DFT results

SrIn(PO$_{4}$)$_{2}$ [No. 12] was studied in r2SCAN meta-GGA, where its single-crystal elastic constant C11 equals 79.0 GPa, its single-crystal elastic constant C12 equals 32.7 GPa, its single-crystal elastic constant C13 equals 31.9 GPa, its single-crystal elastic constant C22 equals 161 GPa, its single-crystal elastic constant C23 equals 67.5 GPa and its single-crystal elastic constant C33 equals 115 GPa.

Cs2Cu2TiSe4 [P42/mcm] was studied in r2SCAN+rVV10, where its single-crystal elastic constant C11 equals 68.7 GPa, its single-crystal elastic constant C12 equals 16.1 GPa, its single-crystal elastic constant C13 equals 23.1 GPa, its single-crystal elastic constant C33 equals 50.1 GPa, its single-crystal elastic constant C44 equals 22.7 GPa and its single-crystal elastic constant C66 equals 21.1 GPa.

Within r2SCAN meta-GGA, Mg$_{7}$InSn$_{2}$ [No. 139] is found to have a single-crystal elastic constant C11 of 82.5 GPa, a single-crystal elastic constant C12 of 20.0 GPa, a single-crystal elastic constant C13 of 32.8 GPa, a single-crystal elastic constant C33 of 66.9 GPa, a single-crystal elastic constant C44 of 26.8 GPa and a single-crystal elastic constant C66 of 12.7 GPa.

Within r2SCAN meta-GGA, HfNb$_{5}$ [No. 65] is found to have a single-crystal elastic constant C11 of 198 GPa, a single-crystal elastic constant C12 of 144 GPa, a single-crystal elastic constant C13 of 120 GPa, a single-crystal elastic constant C22 of 213 GPa, a single-crystal elastic constant C23 of 121 GPa and a single-crystal elastic constant C33 of 230 GPa.

Within r2SCAN+rVV10, C$_{5}$H$_{8}$CuO$_{5}$ [No. 14] is found to have a single-crystal elastic constant C46 of -9.5 GPa.

Within r2SCAN+rVV10, Ba$_{3}$SiS$_{5}$ [No. 62] is found to have a single-crystal elastic constant C44 of 24.5 GPa, a single-crystal elastic constant C55 of 22.3 GPa and a single-crystal elastic constant C66 of 23.6 GPa.

Within r2SCAN meta-GGA, Rh$_{4}$Pt [No. 71] is found to have a single-crystal elastic constant C11 of 494 GPa, a single-crystal elastic constant C12 of 209 GPa, a single-crystal elastic constant C13 of 145 GPa, a single-crystal elastic constant C22 of 429 GPa, a single-crystal elastic constant C23 of 207 GPa and a single-crystal elastic constant C33 of 488 GPa.

Ba$_{2}$Cu$_{2}$AsP [No. 187] was studied in r2SCAN meta-GGA, where its single-crystal elastic constant C11 equals 116 GPa, its single-crystal elastic constant C12 equals 30.8 GPa, its single-crystal elastic constant C13 equals 38.1 GPa, its single-crystal elastic constant C33 equals 98.0 GPa and its single-crystal elastic constant C44 equals 36.6 GPa.

Within r2SCAN+U, NiZrTeO$_{6}$ [No. 163] is found to have a single-crystal elastic constant C11 of 284 GPa, a single-crystal elastic constant C12 of 152 GPa, a single-crystal elastic constant C13 of 74.2 GPa, a single-crystal elastic constant C33 of 166 GPa, a single-crystal elastic constant C44 of 52.5 GPa and a single-crystal elastic constant C15 of -13.6 GPa.

YCl$_{4}$ [No. 12] was studied in r2SCAN+rVV10, where its single-crystal elastic constant C46 equals 1.3 GPa.

Within r2SCAN+rVV10, C$_{18}$H$_{20}$Li$_{2}$O$_{12}$ [No. 2] is found to have a single-crystal elastic constant C44 of 7.7 GPa, a single-crystal elastic constant C55 of 17.3 GPa, a single-crystal elastic constant C66 of 13.2 GPa, a single-crystal elastic constant C14 of 3.4 GPa, a single-crystal elastic constant C15 of 9.9 GPa and a single-crystal elastic constant C16 of -13.1 GPa.

Within r2SCAN meta-GGA, TiRhSn [No. 8] is found to have a single-crystal elastic constant C11 of 247 GPa, a single-crystal elastic constant C12 of 103 GPa, a single-crystal elastic constant C13 of 105 GPa, a single-crystal elastic constant C22 of 254 GPa, a single-crystal elastic constant C23 of 83.0 GPa and a single-crystal elastic constant C33 of 199 GPa.

GaTeSe$_{2}$ [No. 1] was studied in r2SCAN+rVV10, where its single-crystal elastic constant C44 equals 6.8 GPa, its single-crystal elastic constant C55 equals 9.4 GPa, its single-crystal elastic constant C66 equals 12.1 GPa, its single-crystal elastic constant C14 equals 1.9 GPa, its single-crystal elastic constant C15 equals 3.3 GPa and its single-crystal elastic constant C16 equals 1.9 GPa.

Within r2SCAN meta-GGA, magnesium ditantalate [No. 150] is found to have a single-crystal elastic constant C11 of 335 GPa, a single-crystal elastic constant C12 of 123 GPa, a single-crystal elastic constant C13 of 154 GPa, a single-crystal elastic constant C33 of 345 GPa, a single-crystal elastic constant C44 of 140 GPa and a single-crystal elastic constant C14 of 2.9 GPa.

(ClO2)RuF6 [P2/c] was studied in r2SCAN+rVV10, where its single-crystal elastic constant C46 equals 2.2 GPa.

MgZrIrAl [No. 216] was studied in r2SCAN meta-GGA, where its single-crystal elastic constant C11 equals 199 GPa, its single-crystal elastic constant C12 equals 126 GPa and its single-crystal elastic constant C44 equals 102 GPa.

Within r2SCAN+rVV10, SrIn2Se2S2 [Cccm] is found to have a single-crystal elastic constant C44 of 16.6 GPa, a single-crystal elastic constant C55 of 18.9 GPa and a single-crystal elastic constant C66 of 20.2 GPa.

Within r2SCAN+rVV10, FeTaTe2 [P21/c] is found to have a single-crystal elastic constant C11 of 50.1 GPa, a single-crystal elastic constant C12 of 14.0 GPa, a single-crystal elastic constant C13 of 31.3 GPa, a single-crystal elastic constant C22 of 116 GPa, a single-crystal elastic constant C23 of 17.8 GPa and a single-crystal elastic constant C33 of 109 GPa.

Within r2SCAN+rVV10, C16H26Co2O4P2 [P-1] is found to have a single-crystal elastic constant C44 of 6.4 GPa, a single-crystal elastic constant C55 of 6.9 GPa, a single-crystal elastic constant C66 of 6.4 GPa, a single-crystal elastic constant C14 of -0.8 GPa, a single-crystal elastic constant C15 of 1.4 GPa and a single-crystal elastic constant C16 of -0.8 GPa.

Within r2SCAN+rVV10, InSn4Te5 [Immm] is found to have a single-crystal elastic constant C44 of 11.8 GPa, a single-crystal elastic constant C55 of 52.4 GPa and a single-crystal elastic constant C66 of 13.9 GPa.

Within r2SCAN meta-GGA, TiVW [P3m1] is found to have a single-crystal elastic constant C11 of 268 GPa, a single-crystal elastic constant C12 of 154 GPa, a single-crystal elastic constant C13 of 117 GPa, a single-crystal elastic constant C33 of 281 GPa, a single-crystal elastic constant C44 of 81.6 GPa and a single-crystal elastic constant C14 of -3.6 GPa.

Within r2SCAN meta-GGA, HfCu$_{4}$Zn [No. 216] is found to have a single-crystal elastic constant C11 of 227 GPa, a single-crystal elastic constant C12 of 118 GPa and a single-crystal elastic constant C44 of 86.4 GPa.

Within r2SCAN meta-GGA, Ba$_{2}$HfOS$_{3}$ [No. 71] is found to have a single-crystal elastic constant C11 of 181 GPa, a single-crystal elastic constant C12 of 45.0 GPa, a single-crystal elastic constant C13 of 36.1 GPa, a single-crystal elastic constant C22 of 156 GPa, a single-crystal elastic constant C23 of 25.4 GPa and a single-crystal elastic constant C33 of 128 GPa.

Within r2SCAN meta-GGA, La4CoRu [P21/c] is found to have a single-crystal elastic constant C44 of 15.8 GPa, a single-crystal elastic constant C55 of 14.6 GPa, a single-crystal elastic constant C66 of 16.0 GPa, a single-crystal elastic constant C15 of 6.0 GPa, a single-crystal elastic constant C25 of 2.5 GPa and a single-crystal elastic constant C35 of 0.2 GPa.

Within r2SCAN+U, MgTi8O16 [P1] is found to have a single-crystal elastic constant C24 of 10.2 GPa, a single-crystal elastic constant C25 of -25.5 GPa, a single-crystal elastic constant C26 of 2.3 GPa, a single-crystal elastic constant C34 of 11.5 GPa, a single-crystal elastic constant C35 of -14.5 GPa and a single-crystal elastic constant C36 of 5.3 GPa.

MgPd4Cu [C2/m] was studied in r2SCAN meta-GGA, where its single-crystal elastic constant C44 equals 52.9 GPa, its single-crystal elastic constant C55 equals 72.7 GPa, its single-crystal elastic constant C66 equals 86.8 GPa, its single-crystal elastic constant C15 equals -35.6 GPa, its single-crystal elastic constant C25 equals 12.2 GPa and its single-crystal elastic constant C35 equals 23.2 GPa.

LaZn$_{2}$Ga$_{4}$ [No. 65] was studied in r2SCAN meta-GGA, where its single-crystal elastic constant C44 equals 35.3 GPa, its single-crystal elastic constant C55 equals 16.6 GPa and its single-crystal elastic constant C66 equals 49.4 GPa.

Pb$_{3}$P$_{4}$O$_{13}$ [No. 2] was studied in r2SCAN meta-GGA, where its single-crystal elastic constant C45 equals 7.7 GPa, its single-crystal elastic constant C46 equals -5.3 GPa and its single-crystal elastic constant C56 equals 4.9 GPa.

Within r2SCAN meta-GGA, YMo$_{6}$Se$_{4}$S$_{4}$ [No. 1] is found to have a single-crystal elastic constant C45 of 0.5 GPa, a single-crystal elastic constant C46 of -7.9 GPa and a single-crystal elastic constant C56 of 10.4 GPa.

Within r2SCAN+U, FeGe(BO$_{3}$)$_{2}$ [No. 2] is found to have a single-crystal elastic constant C45 of 13.5 GPa, a single-crystal elastic constant C46 of -11.2 GPa and a single-crystal elastic constant C56 of -2.0 GPa.

C$_{4}$H$_{12}$Cu$_{3}$Mo$_{2}$N$_{2}$O$_{10}$ [No. 2] was studied in r2SCAN+U+rVV10, where its single-crystal elastic constant C11 equals 76.9 GPa, its single-crystal elastic constant C12 equals 43.6 GPa, its single-crystal elastic constant C13 equals 39.5 GPa, its single-crystal elastic constant C22 equals 89.0 GPa, its single-crystal elastic constant C23 equals 32.1 GPa and its single-crystal elastic constant C33 equals 109 GPa.

C$_{16}$H$_{18}$O$_{2}$ [No. 43] was studied in r2SCAN+rVV10, where its single-crystal elastic constant C44 equals 7.8 GPa, its single-crystal elastic constant C55 equals 2.4 GPa and its single-crystal elastic constant C66 equals 5.5 GPa.